Calculated properties

compound, space group, theory, states at the Fermi level [per eV per atom]
monoclinic Ta₄Nb₂In₃C₃, C2/c, r2SCAN, 0.41
orthorhombic Mg₁₄FeGa, Amm2, r2SCAN, 0.39
monoclinic Mg₈RhAg₂, C2/m, r2SCAN, 0.33
Ti2TaZn3, P4/mmm, r2SCAN, 0.46